Calculated properties

With HSE06 hybrid DFT, we obtain for Ta3NbW2Ag2 (Pmm2, #25) a volume of the conventional unit cell of 138.7 Å³ and a number of formula units Z of 1.

With PET-OMat-S (machine-learned potential), we obtain for Mo3Mn3IrPt (Pm, #6) a cell volume (Z = 1) of 109.2 Å³.

Calculations on ordered Cd0.5Zn0.5S (Pmn21, #31) with r2SCAN meta-GGA yield a cell volume (8 atoms) of 178.3 Å³.

With optPBE-vdW, we obtain for Y2Ru4BCP2 (C2/m) a conventional cell volume (Z = 2) of 302.2 Å³.